Simulation summary

| formula | symmetry | case | method | remark | result |
|---|---|---|---|---|---|
| GaN/In0.125Al0.75Ga0.125N on GaN(0001) | - | - | HSE06 + spin-orbit coupling | this method failed a lab check: barrier for holes | valence-band offset (GaN minus In₀.₁₂₅Al₀.₇₅Ga₀.₁₂₅N) 0.368 eV |
| C2/m TiO(20-1) on Fm-3m Cu(100), fit 3 | - | - | r²SCAN+rVV10 | - | work of separation per unit area 2.27 J/m²; minimum distance across the interface d_min 2.37 Å; work function of TiO minus that of Cu -1.83 eV |
| trigonal PtSe₂(0001) on cubic CeO₂(111) | - | - | r²SCAN+rVV10 | this method failed a lab check: work of separation | work of separation per unit area 0.56 J/m² |
| PbNbF7 | P21/m | - | r2SCAN meta-GGA | - | me* along [101̄] 3.1 m_e; electron effective mass along b 18 m_e; me* (19° from [101]) 20 m_e |
| RuV₃Zr₂ | P6₃/mmc, hexagonal | (202̄3) surface | r2SCAN meta-GGA | - | surface formation energy 2.53 J/m² |
| Ga₂Zn₅Sr₅ | C2/m, monoclinic | - | r2SCAN meta-GGA | - | average net Bader charge per Sr atom 1.30 e; average net Bader charge per Zn atom -0.91 e; average net Bader charge per Ga atom -0.98 e |
| Ba2Pd3 | R-3m | - | r2SCAN meta-GGA | - | ρ 6.828 g/cc; mean nearest-neighbour distance 2.970 Å; lattice parameter a 4.492 Å; lattice parameter c 24.80 Å; mean distance between the Pd site and its first-shell neighbors 2.907 Å |
| Ag₃Cr(NH₃)₆(CN)₆·2H₂O | P1̄, triclinic | - | r²SCAN+rVV10 | - | single-crystal elastic constant C44 9.8 GPa; single-crystal elastic constant C55 4.9 GPa; single-crystal elastic constant C66 9.8 GPa; single-crystal elastic constant C14 -1.1 GPa; single-crystal elastic constant C15 -0.5 GPa; single-crystal elastic constant C16 -2.2 GPa |
| double perovskite barium magnesium tungstate | Fm3̄m, cubic | nitrogen substitutional on oxygen (NO), in the growth that favours it most | r²SCAN with HSE06 band edges | - | formation energy (charge +2, Fermi level at VBM) -0.41 eV; formation energy (charge +1, Fermi level at VBM) 0.68 eV; formation energy (charge 0, Fermi level at VBM) 2.14 eV; formation energy (charge -1, Fermi level at VBM) 3.82 eV |
| I4/mmm SrO2(001) on P42/mnm GeO2(100) | - | - | r²SCAN+rVV10 | - | work of separation per unit area 0.315 J/m²; minimum distance across the interface d_min 2.53 Å; interface dipole barrier -0.658 eV |
| CdBaSr₂ | P4mm, tetragonal | - | SevenNet-0 (machine-learned potential) | without LO-TO splitting | ω_max(Γ) 85 1/cm |
| ordered In₀.₇₅Ga₀.₂₅P₀.₇₅Sb₀.₂₅ | R3m, rhombohedral | +1.5% uniaxial strain along [1-100] | HSE06 hybrid DFT | - | calculated E_gap 0.64 eV |
| V₄MgO₁₀ | Pmm2, orthorhombic | - | r²SCAN+U shifted to the HSE06 gap | - | refractive index for 589 nm light polarised parallel to the a-axis 2.29; nb(589 nm) 2.38; refractive index nc at 589 nm 2.26 |
| BiPd₉Hf₂ | P4/mmm, tetragonal | - | r2SCAN meta-GGA | - | absorption cross section per particle volume (C_abs/V) for a small sphere immersed in water, 400 to 700 nm 9.2 μm²/μm³; absorption cross section per particle volume (C_abs/V) for a small sphere immersed in water, 700 to 1350 nm 3.1 μm²/μm³ |
| cubic Co₃O₄(100) on a chalcopyrite CaGeN₂(001) substrate | - | - | r²SCAN+rVV10 with HSE06 band edges | - | valence-band offset (Co₃O₄ minus CaGeN₂) -0.183 eV; conduction-band offset (Co₃O₄ minus CaGeN₂) -0.992 eV |
| BiPd₆Ti | P4/mmm, tetragonal | - | r2SCAN meta-GGA | - | average volume per atom 16.0 Å^3/atom |